Q: What does r²SCAN+rVV10 with HSE06 band edges give for the kesterite Cu2ZnSnS4(100)/trigonal BaSb2O6(10-12) heterojunction?
A: The band offset VBM(Cu2ZnSnS4) − VBM(BaSb2O6) is 3.22 eV and the band offset CBM(Cu2ZnSnS4) − CBM(BaSb2O6) is -0.31 eV.

Q: What does r²SCAN+rVV10 with HSE06 band edges give for the tetragonal CuGaTe2(110)/cubic GaSb(110) heterojunction?
A: The band offset VBM(CuGaTe2) − VBM(GaSb) is -0.35 eV.

Q: What does r²SCAN+rVV10 with HSE06 band edges give for the rhombohedral RbTmO2(10-14)/hexagonal CdS(11-20) heterojunction (remark: 4f levels left out)?
A: The band offset VBM(RbTmO2) − VBM(CdS) is 0.50 eV and the band offset CBM(RbTmO2) − CBM(CdS) is 3.42 eV.

Task: estimate the r²SCAN+rVV10 with HSE06 band edges result for the trigonal SrMg2Bi2(0001)/cubic Cs2SnCl6(111) heterojunction.
Answer: band offset VBM(SrMg2Bi2) − VBM(Cs2SnCl6) 4.24 eV and band offset CBM(SrMg2Bi2) − CBM(Cs2SnCl6) 0.884 eV

Task: estimate the r²SCAN+rVV10 with HSE06 band edges result for the rhombohedral BaSiF6(11-20)/cubic MnO(100) heterojunction.
Answer: band offset VBM(BaSiF6) − VBM(MnO) -5.46 eV and band offset CBM(BaSiF6) − CBM(MnO) 1.84 eV

Q: What does r²SCAN+rVV10 with HSE06 band edges give for the orthorhombic InGaN2(010) [wurtzite (10-10)]/SiO2(110) [I-42d] heterojunction?
A: The band offset VBM(InGaN2) − VBM(SiO2) is 2.75 eV and the band offset CBM(InGaN2) − CBM(SiO2) is -3.49 eV.

Task: estimate the r²SCAN+rVV10 with HSE06 band edges result for the cubic GaSb(110)/TiO2(101) [I4_1/amd] heterojunction.
Answer: band offset VBM(GaSb) − VBM(TiO2) 2.92 eV and band offset CBM(GaSb) − CBM(TiO2) -0.0536 eV

Task: estimate the r²SCAN+rVV10 with dielectric-dependent hybrid r²SCAN band edges result for the chalcopyrite AgAlTe2(110)/tetragonal CdZnTe2(112) [zincblende (110)] heterojunction, coincidence cell 2 (remark: not checked against measurements).
Answer: band offset VBM(AgAlTe2) − VBM(CdZnTe2) -0.04 eV and band offset CBM(AgAlTe2) − CBM(CdZnTe2) 0.44 eV

Q: What does r²SCAN+rVV10 with HSE06 band edges give for the rhombohedral MoS2(0001)/tetragonal Si3Ge(112) [diamond structure (110)] heterojunction?
A: The band offset VBM(MoS2) − VBM(Si3Ge) is -0.26 eV and the band offset CBM(MoS2) − CBM(Si3Ge) is 0.33 eV.

Task: estimate the r²SCAN+rVV10 with HSE06 band edges result for the scheelite CaWO4(112)/monoclinic LuNbO4(010) heterojunction.
Answer: band offset VBM(CaWO4) − VBM(LuNbO4) 0.0724 eV and band offset CBM(CaWO4) − CBM(LuNbO4) 0.450 eV

Task: estimate the r²SCAN+rVV10 with HSE06 band edges result for the cubic Rb2Se(111)/cubic Si(111) heterojunction, coincidence cell 2.
Answer: band offset VBM(Rb2Se) − VBM(Si) -0.888 eV and band offset CBM(Rb2Se) − CBM(Si) 0.627 eV

Q: What does r²SCAN+rVV10 with HSE06 band edges give for the perovskite KMgH3(100)/TiO2(112) [I4_1/amd] heterojunction?
A: The band offset VBM(KMgH3) − VBM(TiO2) is 2.81 eV and the band offset CBM(KMgH3) − CBM(TiO2) is 2.83 eV.

Task: estimate the r²SCAN+rVV10 with HSE06 band edges result for the monoclinic As2Se3(010)/rhombohedral Ba3W2O9(01-12) heterojunction.
Answer: band offset VBM(As2Se3) − VBM(Ba3W2O9) 1.36 eV and band offset CBM(As2Se3) − CBM(Ba3W2O9) -1.60 eV

Q: What does r²SCAN+rVV10 with HSE06 band edges give for the cubic ZnS(110)/tetragonal BAsO4(100) heterojunction?
A: The band offset VBM(ZnS) − VBM(BAsO4) is 3.87 eV and the band offset CBM(ZnS) − CBM(BAsO4) is 0.533 eV.

Task: estimate the r²SCAN+rVV10 with HSE06 band edges result for the cubic GaP(110)/cubic Rb2S(110) heterojunction.
Answer: band offset VBM(GaP) − VBM(Rb2S) 1.42 eV and band offset CBM(GaP) − CBM(Rb2S) 0.67 eV

Task: estimate the r²SCAN+rVV10 with HSE06 band edges result for the hexagonal Mg3BN3(10-10)/rhombohedral MgAl2Se4(0001) heterojunction.
Answer: band offset VBM(Mg3BN3) − VBM(MgAl2Se4) 0.96 eV and band offset CBM(Mg3BN3) − CBM(MgAl2Se4) 1.58 eV

Task: estimate the r²SCAN+rVV10 with HSE06 band edges result for the cubic CaS(100)/rhombohedral RbLuO2(0001) heterojunction.
Answer: band offset VBM(CaS) − VBM(RbLuO2) -2.62 eV and band offset CBM(CaS) − CBM(RbLuO2) -4.40 eV

Task: estimate the r²SCAN+rVV10 with HSE06 band edges result for the orthorhombic ZnSb(001)/orthorhombic Bi2O2S(110) heterojunction.
Answer: band offset VBM(ZnSb) − VBM(Bi2O2S) 1.87 eV and band offset CBM(ZnSb) − CBM(Bi2O2S) 1.19 eV

Task: estimate the HSE result for the tetragonal ZnGeAs2(100)/chalcopyrite MgGeP2(001) heterojunction (remark: not checked against measurements).
Answer: band offset VBM(ZnGeAs2) − VBM(MgGeP2) 0.68 eV and band offset CBM(ZnGeAs2) − CBM(MgGeP2) -0.36 eV

Task: estimate the r²SCAN+rVV10 with HSE06 band edges result for P63/mmc InGaO3(10-12) on Pn-3m SiC2N4(100).
Answer: band offset VBM(InGaO3) − VBM(SiC2N4) -0.17 eV and band offset CBM(InGaO3) − CBM(SiC2N4) -2.44 eV

Q: What does r²SCAN+rVV10 with HSE06 band edges give for the tetragonal MgF2(101)/monoclinic ZnSiO3(100) heterojunction?
A: The band offset VBM(MgF2) − VBM(ZnSiO3) is -1.52 eV and the band offset CBM(MgF2) − CBM(ZnSiO3) is 2.56 eV.

Q: What does r²SCAN+rVV10 with HSE06 band edges give for the orthorhombic Si2CN4(100)/cubic InP(110) heterojunction?
A: The band offset VBM(Si2CN4) − VBM(InP) is -1.48 eV and the band offset CBM(Si2CN4) − CBM(InP) is 2.91 eV.

Task: estimate the r²SCAN+rVV10 with HSE06 band edges result for the cubic AlAs(110)/tetragonal CdSnP2(110) heterojunction (remark: not checked against measurements).
Answer: band offset VBM(AlAs) − VBM(CdSnP2) -0.27 eV and band offset CBM(AlAs) − CBM(CdSnP2) 0.51 eV

Q: What does r²SCAN+rVV10 give for F-43m GaSb(110) on P-4m2 InGaSb2(100) [zincblende (110)], fit 3 (remark: this method missed its lab check)?
A: The band offset VBM(GaSb) − VBM(InGaSb2) is -0.05 eV and the band offset CBM(GaSb) − CBM(InGaSb2) is 0.39 eV.